Calculated properties

- CuAgSiSe$_{3}$ (space group P2$_{1}$): DFT (r2SCAN) V/N 22.6 A^3/atom
- CsTl$_{2}$Bi (space group Pmmn): r2SCAN+rVV10 calculated E$_{gap}$ 0.00 eV
- Sr$_{2}$Pd$_{3}$Sn$_{5}$ (space group Ibam): DFT (r2SCAN) electronic DOS at the Fermi energy 0.34 per eV per atom
- CuAuF6 (space group P21/c): DFT (r2SCAN) electron effective mass at 5° from the normal to the ab plane 0.84 mₑ, conduction-band effective mass along b 1.0 mₑ, effective electron mass at 5° to the a direction 1.3 mₑ